Computed values

| Compound | Space group | Case | Functional | Remark | Result |
|---|---|---|---|---|---|
| (21̄1̄2)-oriented YAlTeO₆ surface | P312 | - | DFT (r2SCAN) | - | surface ionization energy 6.78 eV |
| HfS₂ | Fd3̄m | 300 K | DFT (r2SCAN) | - | heat-carrier mean free path (median) 80 nm; median heat-carrier speed 2.0 km/s; median relaxation time of heat-carrying phonons 34 ps |
| YSc4O | Cmcm | - | DFT (r2SCAN) | - | cell volume per atom 21.0 Å³/atom |
| Ru (112̄0)/ML WSSe (Se side down) contact | - | - | r2SCAN+rVV10 | - | rigid work of separation 1.44 J m⁻²; interface distance d 2.31 Å; contact work function 4.43 eV; shift of the vacuum level caused by the 2D overlayer 0.570 eV |
| (101̄1)-oriented Nb₃VSe₆ surface | P6₃22 | top layer Se, then Se, Nb, Se, Se, Nb, Se, Se, Nb, Se and V | DFT (r2SCAN) | - | vacuum work function 5.00 eV |
| zircon ScVO₄ | - | vanadium self-interstitial, growth conditions most conducive to defect formation | r2SCAN with HSE06 band edges | further charges may be stable | formation energy with the Fermi level at midgap 0.15 eV |
| NdBr₂F | R3m | - | r2SCAN+rVV10 | - | shortest Nd–F distance 2.37 Å; shortest Nd–Br distance 3.07 Å |
| TiNb₂CN₂ | Cm | - | DFT-PBEsol | - | lowest Γ-point phonon frequency excluding acoustic modes (imaginary reported as negative) 199.9 cm^-1; e-ph coupling constant 0.552; 300 K electron mean free path 3.351 nm |